First-principles data

We ran r2SCAN meta-GGA on Ag₃C₆K₂Rb (C2/m, monoclinic) and found that its unit cell volume is 598.1 Å³ and its number of formula units Z is 2.
We ran r2SCAN meta-GGA on Ga₅N₄Sb (I-4m2, tetragonal) and found that its unit cell volume (20 atoms) is 289.0 Å³.
When GaP₂Sb (P-4m2, tetragonal) is calculated with optB88-vdW, the unit-cell volume is 104.4 Å³, the number of atoms in the cell is 4 and the volume per atom is 26.10 Å³.
We ran r2SCAN meta-GGA on B₂BeK₂O₅ (C2, monoclinic) and found that its cell volume V is 267.2 Å³ and its number of atoms in the cell is 20.
When IIrTe (P3m1, trigonal) is calculated with DFT-LDA, the unit cell volume (Z = 1) is 78.49 Å³ and the volume per atom is 26.16 Å³.
We ran MS0 on Hf6NbCr2In3 (Cmmm) and found that its cell volume V is 463.2 Å³ and its number of formula units Z is 2.
When Sn₂Th₃ (P4/mbm, tetragonal) is calculated with DFT (PBE), the cell volume is 305.7 Å³ and the number of atoms in the cell is 10.
We ran r2SCAN+rVV10 on GaRu₄Y₄ (C2/m, monoclinic) and found that its cell volume is 379.5 Å³, its number of atoms in the cell is 18 and its volume per atom is 21.09 Å³.
We ran r2SCAN meta-GGA on CsF₆Sb (Fm-3m, cubic) and found that its volume of the conventional unit cell (32 atoms) is 938.9 Å³ and its volume per atom is 29.34 Å³.
When Si (Ia-3) is calculated with DFT (PBEsol), the unit cell volume (16 atoms) is 287.8 Å³.
We ran PET-MAD-S 1.6 (machine-learned potential) on wurtzite AsGa and found that its unit cell volume (Z = 2) is 91.35 Å³.
We ran r2SCAN+rVV10 on Mo3Ga3Ge2As (Fdd2) and found that its unit cell volume is 1078 Å³, its number of formula units Z is 8 and its volume per atom is 14.97 Å³.